Calculated properties

## Sc2Se (Pnma)
r²SCAN results
electron population outside the atomic regions per formula unit: 0.08

## La2SiO4Se (Pbcm)
r²SCAN results
mean on-site force constant Φ_ii of La: 167 N/m
mean on-site force constant Φ_ii of Si: 709 N/m
mean on-site force constant Φ_ii of O: 258 N/m
mean on-site force constant Φ_ii of Se: 74 N/m

## TbMoO4F (P2_1/c)
HSE results
remark: 4f levels left out
calculated E_g: 5.28 eV

## C4H11ClSi (Pna2_1)
r2SCAN+rVV10 shifted to the HSE06 gap results
long-wavelength index of refraction: 1.58
high-frequency dielectric constant ε_∞: 2.49
n(589 nm): 1.59
Δn(λ → ∞): 0.071
589 nm birefringence: 0.075
Abbe number: 56

## monoclinic Ta2Se3(10-1) grown on tetragonal Ba2ZnN2(101)
r2SCAN+rVV10 results
shortest interatomic distance across the interface: 3.21 Å
interface dipole (ID): 3.04 eV

## CaMgB14 (Imma), Si on B's site, site 8h at 0 0.14 0.38
HSE results
(+1/0) defect level above the top of the valence band: 1.74 eV
(+1/0) defect level below the bottom of the conduction band: 0.03 eV

## Na3AuAl4Si8O24 (P2)
r²SCAN results
density: 3.99 g/cm3
energy relative to competing phases: 57 meV/atom
crystal binding energy relative to isolated atoms: 6.03 eV/atom

## 3R-MoS2 (R3m), Rh substituting for Mo, 1 in 16
sX-LDA results
calculated widest band gap in the vicinity of the Fermi level: 0.754 eV
calculated E_LUMO − E_HOMO: 0.754 eV
net μ_spin per cell: 3 μB
highest spin moment of any atom: 0.663 μB

## CsLiPtCl6 (P312)
r2SCAN+rVV10 results
hull distance: 78 meV/atom
crystal binding energy relative to isolated atoms: 3.22 eV/atom
density: 3.42 g/cm3
formation energy E_f calculated with spin–orbit coupling (SOC): -1.408 eV/atom

## YScMg (I4mm)
r²SCAN results
occupation n_4d per Y atom: 2.4
E_F-referenced center of mass of the occupied Y 4d partial DOS: -0.98 eV
occupation n_3d per Sc atom: 1.9
E_F-referenced center of mass of the occupied Sc 3d partial DOS: -0.81 eV

## Cs2Al2O(PO4)2 (P-1)
HSE results
calculated direct gap E_g^dir: 6.94 eV
calculated E_g^SOC: 6.80 eV

## Sr2ScGaS5 (Cmc2_1), Mg dopant on a Ga site (Mg(Ga))
r2SCAN with HSE06 band edges results
luminescence band width at 300 K for capture of an electron by the defect with charge 0: 0.53 eV

## TiVNi2Si4 (P4/mmm), P4/mmm chemical order, 33% hetero-pairs
MS0 results
magnetization M: 0.14 μB/atom

## La6Mg23Bi (Fm-3m)
r²SCAN results
remark: metallic, and in good metals electrons carry most of the heat
B/G: 1.71
speed of longitudinal sound waves: 4.59 km/s
shear wave velocity: 2.63 km/s
average sound velocity: 2.92 km/s
Debye temp.: 291 K
κ_min: 0.61 W m⁻¹ K⁻¹

## Sr2RhGa2 (C2/m)
r²SCAN results
zz component of the Rh electric-field-gradient tensor in its principal axis system: -4.44 ×10²¹ V/m²
EFG asymmetry (Rh): 0.25

## Cd4SSeTe2 (R3m), at 3 GPa
r²SCAN results
lowest zone-center optical phonon frequency (negative if imaginary): 46.00 cm⁻¹